DFT results

## amorphous 66.7SiO₂–22La₂O₃–11.3B₂O₃ (mol%)
r2SCAN+rVV10 results
remark: a learned potential made the glass
longitudinal speed of sound: 4.73 km/s
transverse elastic wave velocity: 2.53 km/s

## amorphous Si62B38 oxynitride with 30% N
r2SCAN+rVV10 results
remark: a learned potential made the glass; the cells have voids
longitudinal speed of sound: 6.89 km/s
transverse elastic wave velocity: 3.96 km/s